compound; symmetry; system; functional; remark; result
A15 AlMo3 (1 0 0); -; outermost layer a half layer of Mo, subsurface Mo2Al; DFT (r2SCAN); -; half the trace of the surface stress tensor (tensile positive) 2.2 N/m
orthorhombic RbClO4; -; electrons in the conduction band; r2SCAN with spin–orbit coupling; -; "maximum power factor divided by relaxation time at room temperature 3.1 ×10¹⁰ W/(m K² s); maximum power factor divided by relaxation time at 600 K 8.6 ×10¹⁰ W/(m K² s); maximum power factor divided by relaxation time at 900 K 16 ×10¹⁰ W/(m K² s)"
CrSAt; Pmmn; -; r2SCAN+rVV10; -; "absolute local spin moment on Cr including SOC 2.84 μ_B; total m_s (with SOC) 3.03 μB per formula unit"
BiIn6Mg2; C2/m; -; DFT (r2SCAN); -; "absorption cross section per particle volume (C_abs/V) for a small sphere immersed in water, 400 to 700 nm 4.6 μm²/μm³; absorption cross section per particle volume (C_abs/V) for a small sphere immersed in water, 700 to 1350 nm 1.3 μm²/μm³"
C14H22N8O12; P-1; -; r2SCAN+rVV10; -; ΔE_f -0.26 eV per atom
Pd9Hf2Y; P4/mmm; -; DFT (r2SCAN); -; avg. Im ε_inter for λ from 800 to 2500 nm 5.0
Tm3S4; Cmmm; -; DFT (r2SCAN); 4f moments left out; total magnetic moment per atom 0.00 μB per atom
AuCoTe4; P2/m; -; r2SCAN+rVV10; -; D(E_F) 0.25 per eV per atom
C13H16O2; P21; -; r2SCAN+rVV10 shifted to the HSE06 gap; -; "static refractive index n(0) 1.66; high-frequency dielectric constant 2.75; refractive index at 589 nm 1.68; birefringence in the long-wavelength limit 0.140; birefringence at 589 nm 0.162; Abbe number 41"
PuBiYO2; I4mm; -; DFT (r2SCAN); -; "average partial charge on yttrium by Bader partitioning 2.07 e; average partial charge on bismuth by Bader partitioning -1.22 e; average partial charge on plutonium by Bader partitioning 1.90 e; average partial charge on oxygen by Bader partitioning -1.38 e"
Al2Ga4InP7; R3m; -; PET-OMat-S (machine-learned potential); -; bulk modulus B_0 74 GPa
PbBaGe2O6; Fm-3m; -; DFT (PBEsol); -; "longitudinal acoustic velocity (polycrystalline average) 6.211 km s⁻¹; polycrystalline transverse sound velocity 3.701 km s⁻¹; θ_D from the mean sound velocity 537.4 K"
Ga4CuPtSr2; Amm2; -; DFT (r2SCAN); -; "reflectance at 450 nm 46 %; reflectance at 550 nm 49 %; reflectance at 633 nm 59 %; reflectance at 650 nm 61 %"
TiP2; Pnma; -; DFT (r2SCAN); -; "average on-site harmonic force constant for titanium 222 N/m; average on-site harmonic force constant for phosphorus 157 N/m"
pyrochlore La2Hf2O7; Fd-3m; (110) surface, ending in half a plane of LaHf over 2 O, from the bulk band edges; hybrid DFT (HSE06); -; E_vac − E_CBM -1.00 eV
LiPaUSe4; Imma; -; r2SCAN+rVV10; -; "electric field gradient V_zz at Li -0.016 ×10²¹ V/m²; asymmetry parameter of the electric field gradient at Li 0.72; Li NQCC (absolute value) 0.016 MHz; highest zero-field quadrupole resonance frequency of the Li nuclei 0.008 MHz"